r2SCAN run on YNiPb (Pnma) finished: cell volume V = 253.3 Å³, number of atoms in the cell = 12
AM05 run on intermetallic Au₂AgSn₂ (P3̄m1) finished: cell volume V (5 atoms) = 109.1 Å³
r2SCAN+rVV10 run on VCu₃SSe₃ (R3m) finished: cell volume V (hexagonal axes) = 494.3 Å³, number of formula units Z = 3, volume per atom = 20.60 Å³
r2SCAN+rVV10 run on rock-salt SrS (Fm-3m) finished: cell volume V (8 atoms) = 217.8 Å³
optB88-vdW run on NaGaO₂ (sodium metagallate) (I4̄2d) finished: cell volume V = 209.9 Å³, number of atoms in the cell = 16
r2SCAN run on Ni₅InTe₂ (nickel indium telluride) (I4/mmm) finished: cell volume V (Z = 2) = 282.7 Å³
r2SCAN run on intermetallic Fe₃CoNi₁₂ (Amm2) finished: cell volume V (Z = 2) = 345.2 Å³
PBE run on GeTiO₄ (P4̄2₁m) finished: cell volume V = 124.2 Å³, number of atoms in the cell = 12
r2SCANh run on Ta₄TlLi₄Cs₇O₁₆ (P1) finished: cell volume V = 646.7 Å³, number of atoms in the cell = 32
r2SCAN+rVV10 run on intermetallic CoPt₃Bi₈ (P2/m) finished: cell volume V = 305.3 Å³, number of atoms in the cell = 12
PBEsol run on LiZrSe₂ (lithium zirconium selenide) (P3̄m1) finished: cell volume V = 77.46 Å³, number of formula units Z = 1
r2SCAN run on Mn₂InC (manganese indium carbide) (P6₃/mmc) finished: cell volume V = 103.0 Å³, number of atoms in the cell = 8
r2SCAN run on Hg₃CdS₃Te (Pmn2₁) finished: cell volume V (16 atoms) = 448.5 Å³, volume per atom = 28.03 Å³
r2SCAN run on Ac₂Ti₃O₉ (actinium titanium oxide) (I4/mcm) finished: cell volume V (56 atoms) = 733.6 Å³
PET-MAD-S 1.6 (machine-learned potential) run on HfS₂ (hafnium disulphide) (Pnma) finished: cell volume V (12 atoms) = 210.5 Å³
PET-MAD-S 1.6 (machine-learned potential) run on La₂SSe₂ (C2/m) finished: cell volume V (Z = 4) = 662.7 Å³, volume per atom = 33.14 Å³